Simulation summary

- Na3LiPb3O8 (R-3m): DFT-r2SCAN avg. Bader charge (Na) 0.88 e, avg. Bader charge (Li) 0.90 e, avg. Bader charge (Pb) 2.03 e, avg. Bader charge (O) -1.21 e
- Mg3Si2 (P4/mbm): DFT-r2SCAN interband contribution to ε2 at 3 eV 23, interband contribution to ε2 at 5 eV 5.5
- pyrite-type SnO2 (Pa-3), at 600 K: DFT-r2SCAN phonon frequency at which cumulative κ_lat reaches 50% of the total 89 cm-1, phonon frequency at which cumulative κ_lat reaches 90% of the total 237 cm-1
- In0.6875Ga0.3125As0.5P0.5/Ga0.125In0.875P heterojunction (substrate: InP(001)): HSE06 with spin–orbit coupling conduction band offset Ec(In0.875Ga0.125P) − Ec(In0.6875Ga0.3125As0.5P0.5) 0.176 eV, valence band offset Ev(In0.6875Ga0.3125As0.5P0.5) − Ev(In0.875Ga0.125P) 0.224 eV, computed band gap of In0.6875Ga0.3125As0.5P0.5 0.945 eV, computed band gap of Ga0.125In0.875P 1.345 eV